Calculated properties

* TlZn2Cl5 (P1, triclinic): the learned potential PET-MAD, at its own relaxed structure and not DFT's volume after relaxation with a machine learning potential 27.14 Å³ per atom, formation energy ΔEf with structures relaxed and evaluated by a machine-learned interatomic potential -1.346 eV/atom, energy relative to competing phases from a machine-learning potential at its own optimized geometries 13 meV atom⁻¹